CCdTi2 MAX phase | GGA-PBEsol | volume of the conventional unit cell 116.4 Å³ | number of formula units Z 2
Al4GaInP6 (P3m1, No. 156) | MS0 | cell volume V (12 atoms) 256.3 Å³
C7H3Cl2N (C2/m, No. 12) | r2SCAN+rVV10 | cell volume V 1333 Å³ | number of atoms in the cell 104
Be2CaP2 (P-3m1, No. 164) | optB88-vdW | unit cell volume 79.85 Å³ | number of atoms in the cell 5
Cl4Ti (C2/c, No. 15) | r2SCAN+D3(BJ) | unit cell volume 486.7 Å³ | number of formula units Z 4 | volume per atom 24.33 Å³
Mg4InGaSb2N8 (Pm) | SevenNet-0 (machine-learned potential) | unit cell volume (16 atoms) 222.2 Å³
Ni8Pt (I4/mmm, No. 139) | EAM (force field) | volume of the conventional unit cell 199.3 Å³ | number of formula units Z 2
Ba3FeMn2O9 (P3m1, No. 156) | r²SCAN | unit-cell volume (15 atoms) 183.2 Å³
B4CScZr2 (P63/mmc, No. 194) | r²SCAN | cell volume V (Z = 2) 175.0 Å³ | volume per atom 10.94 Å³
cubic perovskite CaCsF3 (Pm-3m, No. 221) | r²SCAN | unit cell volume 92.15 Å³ | number of atoms in the cell 5
Al5InN6 (P3m1, No. 156) | MACE-MPA-0 (machine-learned potential) | volume of the conventional unit cell (12 atoms) 137.3 Å³
RhTi3 (Fm-3m, No. 225) | r²SCAN (remark: not the ground state; doubtful: the cells may be in different spin or electronic states, so their differences needn't come from the stated change) | volume of the conventional unit cell (16 atoms) 251.9 Å³